KFeSiO4 in Cc, No. 9
functional: r2SCAN+U
unit cell volume: 426.7 Å³
number of atoms in the cell: 28

Sr5Ga5Pb in P-6m2, No. 187
functional: DFT-PBEsol
conventional cell volume: 296.7 Å³
number of atoms in the cell: 11

Al3SbO7 in R3m, No. 160
functional: DFT-PBEsol
unit-cell volume (hexagonal axes, 33 atoms): 371.4 Å³

Rb10CuAuO4Te2 in I4/mmm
functional: DFT-PBEsol
cell volume V: 1172 Å³
number of atoms in the cell: 36

TiO(CO3) in Imma, No. 74
functional: r2SCAN+rVV10
conventional cell volume (Z = 4): 282.5 Å³

SrCaScVO6 in I-4, No. 82
functional: PW91
unit cell volume (Z = 2): 241.7 Å³

LiZnN (lithium zinc nitride) in F-43m, No. 216
functional: WC
cell volume (Z = 4): 115.7 Å³

C18H17ClO2S in P-1, No. 2
functional: r2SCAN+rVV10
volume of the conventional unit cell: 749.6 Å³
number of formula units Z: 2